compound & space group & method & result \\
\hline
monoclinic Au₅Pd₇ & C2/m, no. 12 & OFR2 & volume of the conventional unit cell (24 atoms) 376.8 Å³ \\
monoclinic Se₈Ti₅Tl & C2/m, no. 12 & r2SCAN & conventional cell volume 609.3 Å³; number of formula units Z 2 \\
cubic Cu₃Se₄Ta & P4̄3m, no. 215 & r2SCAN & unit-cell volume 174.3 Å³; number of atoms in the cell 8; volume per atom 21.78 Å³ \\
cubic H₆Li₂Pt & Fm3̄m, no. 225 & PBEsol & unit-cell volume (Z = 4) 286.4 Å³; volume per atom 7.957 Å³ \\
rutile-type O₂Si & - & r2SCAN & cell volume 46.80 Å³; number of atoms in the cell 6; volume per atom 7.800 Å³ \\
α-LiGaO2 & R-3m & HSE06+D3 & unit cell volume (hexagonal axes, Z = 3) 101.5 Å³ \\
YPdAl & P21/m & r2SCAN & unit cell volume 358.0 Å³; number of atoms in the cell 18; volume per atom 19.89 Å³ \\
SrRuRhP2 & I-4m2 & HSE03 & unit cell volume 183.2 Å³; number of atoms in the cell 10; volume per atom 18.32 Å³ \\
rhombohedral F₆HfSr & R3̄m, no. 166 & PET-MAD-S 1.6+D3(BJ) (machine-learned potential) & unit cell volume (hexagonal axes) 333.0 Å³; number of atoms in the cell 24; volume per atom 13.87 Å³ \\
tetragonal Al₃CoPt₂ & P4/mmm, no. 123 & HSE06 & unit cell volume (6 atoms) 79.55 Å³ \\
tetragonal Li₂O₄Te & P4₁22, no. 91 & r2SCAN & unit cell volume 302.7 Å³; number of formula units Z 4; volume per atom 10.81 Å³ \\
monoclinic Ag₃Al₄Co₆Rh₃ & Cm, no. 8 & r2SCAN & cell volume V (32 atoms) 428.3 Å³; volume per atom 13.38 Å³ \\
TiP-type AsZr & P6₃/mmc, no. 194 & PBEsol & unit cell volume 159.3 Å³; number of atoms in the cell 8 \\
rhombohedral BaCu₄P₂ & R3̄m, no. 166 & PBEsol & unit cell volume (hexagonal axes) 338.0 Å³; number of formula units Z 3; volume per atom 16.10 Å³ \\
hexagonal BiIn₃Ni₈ & P6̄m2, no. 187 & r2SCAN & unit cell volume (Z = 1) 168.0 Å³ \\
CaCu5-type LaNi₅ & P6/mmm, no. 191 & r2SCAN & unit cell volume (6 atoms) 83.89 Å³ \\